Computed values

CaMg30TiO32 (P4/mmm) | r2SCAN+U | Vzz at the Ca nucleus: 0.195 ×10²¹ V/m² | Ca-site field-gradient asymmetry parameter: 0.00 | magnitude of e²qQ/h at the Ca site: 0.193 MHz | Ca NQR frequency ν_NQR (highest line): 0.041 MHz | Vzz at the Ti nucleus: -6.24 ×10²¹ V/m² | Ti-site field-gradient asymmetry parameter: 0.00
orthorhombic LaSiP (Cmcm, #63) | r2SCAN meta-GGA | bare Drude plasma energy: 4.18 eV | smallest principal value of unscreened ħω_p: 0.74 eV | first (lowest) plasmon energy: 15.01 eV | solar absorptance of an opaque sample: 52 % | width of the hyperbolic frequency range: 1.52 eV
orthorhombic SnPtCoU2 (Pmc2_1, #26) | DFT (PBEsol) | ΔEf: -0.3 eV/atom
orthorhombic GaSnO4B (Pnma, #62), at 600 K | r2SCAN meta-GGA | single-grain lattice thermal conductivity κl (a axis, 100 nm grain): 1.7 W/mK | lattice thermal conductivity along the b axis within a single 100 nm grain: 3.0 W/mK | phonon thermal conductivity in the c direction inside one 100 nm grain: 1.7 W/mK